Simulation summary

1. Rb2Se2O5 (rubidium diselenite) (space group P1, #1): G0W0@HSE06 min. E_g^dir (G0W0, HSE06 start) 6.98 eV, excess of the smallest direct quasiparticle bandgap over the fundamental one in one-shot GW from HSE06 0.10 eV
2. CaCuGaLa (space group F-43m, #216): r2SCAN occupation n_4s per Ga atom 1.4, barycentre of the filled part of the Ga 4s band referenced to the Fermi energy -5.85 eV, occupation n_4p per Ga atom 2.6, barycentre of the filled part of the Ga 4p band referenced to the Fermi energy -1.22 eV
3. AlN2Y (space group P3m1, #156): PET-OMAD-S (machine-learned potential) mean atomic volume 14.1 Å^3/atom
4. olivine dimagnesium silicate: vdW-DF3-opt2 calculated electronic band gap 4.77 eV; vs measured: band gap 7.8 eV (forsterite)
5. Ti2PtGe2 (space group C2/m): r2SCAN product of resistivity and electron mean free path along the least favourable axis 30.5 ×10⁻¹⁶ Ω m²
6. InLa2Te (space group Cmcm, #63): r²SCAN+rVV10 B_0 56 GPa
7. BiTiSbO6 (space group P-31c), at 300 K: r2SCAN constant-volume volumetric heat capacity ρc_v 2.43 MJ/(m³ K), cubic anharmonic force as a percentage of the harmonic force at classical thermal displacements 14
8. HgSe2Ti (0001) surface (space group P-3m1, #164): r²SCAN+rVV10 vacuum work function 5.54 eV